BaLaNiRuO6 (I-4) / r2SCAN+U / hole mass (in the ab plane) 4.7 m_e / hole mass (along c) 3.0 m_e
I4/mcm FeSn2(110) on P-31m PbSb2O6(11-20) / r2SCAN+rVV10 / shortest distance across 1.95 Å / interface dipole -0.676 eV
Cd<sub>3</sub>SSe<sub>2</sub> (Cc, #9), electrons as charge carriers / HSE06 with spin–orbit coupling / highest power factor over relaxation time (300 K) 1.4 ×10¹⁰ W/(m K² s) / highest power factor over relaxation time (600 K) 3.9 ×10¹⁰ W/(m K² s) / highest power factor over relaxation time (900 K) 7.1 ×10¹⁰ W/(m K² s)
CaSr<sub>5</sub>Te<sub>6</sub> (C2/m, #12), electrons as charge carriers / HSE06 with spin–orbit coupling / Seebeck coefficient at 900 K (doping 1e+18 per cm³) -620 μV/K / Seebeck coefficient at 900 K (doping 1e+19 per cm³) -422 μV/K / Seebeck coefficient at 900 K (doping 1e+20 per cm³) -230 μV/K / Seebeck coefficient at 900 K (doping 1e+21 per cm³) -75 μV/K